Task: estimate the PET-OMat-S (machine-learned potential) result for Np₃YSb₄ [Pm-3m, No. 221].
Answer: volume 30.5 Å³/atom

Q: What does r2SCAN give for Zn₂Zr₃HfN₂ [Cm, No. 8]?
A: The volume is 15.9 Å³/atom.

Q: What does r2SCAN give for Sn₂Cu₃Pd₄ [C2/m, No. 12]?
A: The volume is 15.0 Å³/atom.

Task: estimate the r2SCAN-L result for MoC [Cmcm, No. 63] (at 8 GPa).
Answer: volume 10.8 Å³/atom

Q: What does PBEsol give for NiCo₃La₂ [R-3m, No. 166]?
A: The volume is 15.4 Å³/atom.

Q: What does SCAN+rVV10 give for CuCN [P6mm, No. 183]?
A: The volume is 14.5 Å³/atom.

Q: What does r2SCAN give for IrCoHf₂ [P4/mmm, No. 123]?
A: The volume is 16.8 Å³/atom.

Task: estimate the HSE06 result for Tl2Cu2ZrTe4 [C222].
Answer: volume 30.6 Å³/atom